Calculated properties

Crystal  Symmetry  System  Functional  γ_el [mJ/(mol K²)]
trigonal Ir2Co7Ni  P3m1  at 10 gigapascals  PBEsol+DMFT  126.4
tetragonal RuAl2  I4/mmm  -  PBEsol+DMFT  0.669
CaNiSnGe2  Fmm2  -  PBEsol+DMFT  4.780
CaCoSb2  P4/nmm  (100) surface, 8.5 Å film  PBEsol+DMFT  8.532
tetragonal CaLu2Ru  P4/mmm  -  PBEsol+DMFT  4.956
Sc4TiCd5  P4/mmm  +1% biaxial strain in the (110) plane, other dimensions held  PBEsol+DMFT  29.43
monoclinic WVS4  Cm  -  PBEsol+DMFT  7.464
rhombohedral CrB3  R-3m  -  PBEsol+DMFT  0.364